Calculated properties

We ran DFT-r2SCAN on the (101) surface of Ru₂NbGe (ruthenium niobium germanide) [No. 139] and found that its surface energy is 2.10 J/m2.
We ran DFT-r2SCAN on the (211) surface of LuCo4Ge2 [P42/mnm] and found that its surface energy is 1.62 J/m2.
When the (101) surface of SrGa₂O₄ (strontium gallium oxide) [No. 62] is calculated with DFT-r2SCAN, the surface energy is 1.19 J/m2.
We ran DFT-r2SCAN on a zinc-blende BP(311) slab [No. 216] (remark: may be polar) and found that its surface energy is 2.20 J/m2.
We ran DFT-r2SCAN on the (11-21) surface of MnCo5 [P-62m] and found that its surface energy is 2.05 J/m2.
When the (011) surface of CS2 [Cmce] is calculated with r2SCAN+rVV10, the surface energy is 0.11 J/m2.
We ran DFT-r2SCAN on the (610) surface of Zr₆RuO (zirconium ruthenium oxide) [No. 26] and found that its surface energy is 1.62 J/m2.
We ran DFT-r2SCAN on the (011̄2) surface of BaGdO₂ (barium gadolinium oxide) [No. 166] (terminated by a half-occupied layer of BaGd, with O beneath) and found that its surface energy is 0.55 J/m2.